formula	space group	method	result
ErFe₄Sb₁₂	Im-3	PBE	unit-cell volume (Z = 2) 769.4 Å³
BaSrTi₂S₆	P-6m2	PBEsol	unit cell volume 214.1 Å³; number of formula units Z 1; volume per atom 21.41 Å³
TaNiSi	Pnma	HISS	unit-cell volume 156.8 Å³; number of formula units Z 4
Tl₃RuO₇	Pbam	r²SCAN	conventional cell volume 289.7 Å³; number of formula units Z 2
C₁₂H₈Br₂N₄Ni	Fdd2	r²SCAN+rVV10	unit-cell volume (216 atoms) 2627 Å³
CsLiCdTe2	I-4m2	r²SCAN	volume of the conventional unit cell 345.2 Å³; number of formula units Z 2; volume per atom 34.52 Å³
ScAuHg	P4/mmm	LDA	cell volume (Z = 2) 111.5 Å³; volume per atom 18.58 Å³
In₇P₂As₂Sb₃	R3m	r²SCAN	unit cell volume (hexagonal axes, Z = 3) 1281 Å³; volume per atom 30.50 Å³
ReWCr10	P-1	HSEsol	cell volume V (Z = 1) 139.6 Å³
Zr3Ir2PtZn3	P-62m	r²SCAN	unit cell volume 153.9 Å³; number of atoms in the cell 9; volume per atom 17.10 Å³
tin sesquiselenide	C2/m	rVV10	volume of the unit cell (Z = 2) 271.6 Å³
K₄ZnP₂	R-3m	MACE-MPA-0 (machine-learned potential)	cell volume (hexagonal axes, Z = 3) 717.7 Å³
Ba2PbWO6	C2/m	r²SCAN	volume of the unit cell (Z = 2) 323.0 Å³
ZrAs₂Se₅	P-6m2	r²SCAN+rVV10	unit-cell volume 192.2 Å³; number of formula units Z 1
Ca2Tl2N	P-3m1	r²SCAN+rVV10	conventional cell volume (5 atoms) 115.8 Å³
LaMgIr4	F-43m	r²SCAN	cell volume 429.6 Å³; number of atoms in the cell 24
MnFe₃	P2/m	PET-OMat-S (machine-learned potential)	cell volume 44.76 Å³; number of atoms in the cell 4; volume per atom 11.19 Å³
Ca₂RhVO₆	P2₁/c	r²SCAN	volume of the unit cell (Z = 2) 217.6 Å³; volume per atom 10.88 Å³
Y₂Pt₂In	P4/mbm	r²SCAN	cell volume 219.8 Å³; number of atoms in the cell 10
famatinite-type In₀.₇₅Ga₀.₂₅As	I-42m	LDA	volume of the conventional unit cell 414.4 Å³; number of atoms in the cell 16
CaIrZnGa	Cmc2₁	r²SCAN	cell volume V (Z = 4) 305.6 Å³
Sc₂Cu₂GeSiSb₂	P-4m2	r²SCAN	cell volume V 147.5 Å³; number of formula units Z 1
HfAlSi	Fdd2	HSE06	unit cell volume (Z = 8) 415.7 Å³
EuRu₄P₂	P4₂/mnm	PBE+U	unit cell volume 216.9 Å³; number of atoms in the cell 14; volume per atom 15.49 Å³